Q: What does DFT-r2SCAN give for tetragonal LaGaSn2 (#123)?
A: The G is 35.7 GPa, the elastic modulus is 89.4 GPa, the Poisson's ratio σ is 0.25, the ρ is 7.18 g/cm^3, the hydrostatic bulk modulus is 60.4 GPa and the elastic anisotropy (universal index) is 0.19.

Q: What does r²SCAN+U give for Al2CrO5 (C2/c)?
A: The G is 136 GPa, the elastic modulus is 341 GPa, the Poisson's ratio σ is 0.25, the ρ is 4.25 g/cm^3, the hydrostatic bulk modulus is 229 GPa and the elastic anisotropy (universal index) is 0.17.

Task: estimate the DFT-r2SCAN result for monoclinic Sr8In2Sn (#12).
Answer: G 12.9 GPa, elastic modulus 31.9 GPa, Poisson's ratio σ 0.24, ρ 3.86 g/cm^3, hydrostatic bulk modulus 19.4 GPa and elastic anisotropy (universal index) 1.1

Q: What does r²SCAN+rVV10 give for rhombohedral La2BiSe (#166)?
A: The G is 34.3 GPa, the elastic modulus is 87.0 GPa, the Poisson's ratio σ is 0.27, the ρ is 7.32 g/cm^3, the hydrostatic bulk modulus is 62.8 GPa and the elastic anisotropy (universal index) is 2.0.

Q: What does DFT-r2SCAN give for tetragonal HfTa5B4 (#83)?
A: The G is 182 GPa, the elastic modulus is 440 GPa, the Poisson's ratio σ is 0.21, the ρ is 14.6 g/cm^3, the hydrostatic bulk modulus is 249 GPa and the elastic anisotropy (universal index) is 0.08.

Task: estimate the r²SCAN+rVV10 result for trigonal Cu2ReCl6 (#147).
Answer: G 9 GPa and elastic modulus 24 GPa

Q: What does DFT-r2SCAN give for Sc8Te (P-62m)?
A: The G is 43.4 GPa, the elastic modulus is 105 GPa, the Poisson's ratio σ is 0.21, the ρ is 3.68 g/cm^3, the hydrostatic bulk modulus is 60.4 GPa and the elastic anisotropy (universal index) is 0.05.

Q: What does DFT-r2SCAN give for Sr2Ga3Al4Ge (P-4m2)?
A: The G is 34.4 GPa, the elastic modulus is 86.7 GPa, the Poisson's ratio σ is 0.26, the ρ is 4.39 g/cm^3, the hydrostatic bulk modulus is 60.0 GPa and the elastic anisotropy (universal index) is 1.1.